Calculated properties

We ran r2SCAN on Sc2Pt2Zn15 (R-3m) and found that its average net Bader charge per Sc atom is 1.59 e, its average net Bader charge per Pt atom is -1.09 e and its average net Bader charge per Zn atom is -0.07 e.
We ran r2SCAN+rVV10 on triclinic C9H11O3N (P1) and found that its average net Bader charge per C atom is 0.37 e, its average net Bader charge per H atom is 0.15 e, its average net Bader charge per O atom is -1.22 e and its average net Bader charge per N atom is -1.32 e.
We ran r2SCAN+rVV10 on triclinic I4 La1 (P-1) and found that its average net Bader charge per La atom is 1.86 e and its average net Bader charge per I atom is -0.46 e.
We ran r2SCAN+rVV10 on tetragonal Cu1 In5 Te8 (P-42m) and found that its average net Bader charge per Cu atom is 0.21 e, its average net Bader charge per In atom is 0.79 e and its average net Bader charge per Te atom is -0.52 e.
We ran r2SCAN on tetragonal In5 Sc4 Zr1 (P4/mmm) and found that its average net Bader charge per Sc atom is 1.25 e, its average net Bader charge per Zr atom is 0.87 e and its average net Bader charge per In atom is -1.17 e.
We ran r2SCAN on CaMgIrGe2 (I-4m2) and found that its average net Bader charge per Ca atom is 1.40 e, its average net Bader charge per Mg atom is 1.60 e, its average net Bader charge per Ir atom is -1.39 e and its average net Bader charge per Ge atom is -0.81 e.
We ran r2SCAN+U+rVV10 on monoclinic Cl6 U1 V1 (C2/m) and found that its average net Bader charge per U atom is 2.39 e, its average net Bader charge per V atom is 1.49 e and its average net Bader charge per Cl atom is -0.65 e.
We ran r2SCAN+rVV10 on RaIn2Po4 (I422) and found that its average net Bader charge per Ra atom is 1.43 e, its average net Bader charge per In atom is 0.65 e and its average net Bader charge per Po atom is -0.68 e.
We ran r2SCAN on Rb2Sn(IO3)6 (R-3) and found that its average net Bader charge per Rb atom is 0.90 e, its average net Bader charge per Sn atom is 2.66 e, its average net Bader charge per I atom is 2.71 e and its average net Bader charge per O atom is -1.15 e.
We ran r2SCAN+U on monoclinic F5 Mg1 Mo1 (P21/c) and found that its average net Bader charge per Mg atom is 1.81 e, its average net Bader charge per Mo atom is 2.21 e and its average net Bader charge per F atom is -0.80 e.
When orthorhombic Ag1 Cu3 (Cmmm) is calculated with r2SCAN, the average net Bader charge per Cu atom is 0.04 e and the average net Bader charge per Ag atom is -0.12 e.
We ran r2SCAN on monoclinic Li2 Rb2 S4 Zr1 (C2/m) and found that its average net Bader charge per Rb atom is 0.81 e, its average net Bader charge per Li atom is 0.87 e, its average net Bader charge per Zr atom is 2.23 e and its average net Bader charge per S atom is -1.40 e.